Calculated properties

[optPBE-vdW] tetragonal barium peroxide (I4/mmm): volume of the unit cell = 102.1 Å³, number of atoms in the cell = 6
[DFT (r2SCAN)] CdCu2SiSe4 (I-42m): conventional cell volume (16 atoms) = 358.1 Å³, volume per atom = 22.38 Å³
[DFT (PBEsol)] Al3Co (P-6m2): unit cell volume (4 atoms) = 55.99 Å³
[DFT (PBEsol)] Mn3RuSe8 (R-3): cell volume (hexagonal axes) = 593.4 Å³, number of atoms in the cell = 36
[MACE-MPA-0 (machine-learned potential)] Hg5S4Te (I-4): volume of the conventional unit cell = 580.1 Å³, number of formula units Z = 2
[hybrid DFT (HSE06)] Al3ScAs4S16 (I-4): cell volume V (Z = 2) = 1221 Å³
[PET-OMat-S+D3(BJ) (machine-learned potential)] Zr4I4BrCl3 (P1): cell volume = 331.8 Å³, number of formula units Z = 1, volume per atom = 27.65 Å³
[DFT (r2SCAN)] Cr5Ge3 (I4/mcm): unit cell volume (32 atoms) = 470.7 Å³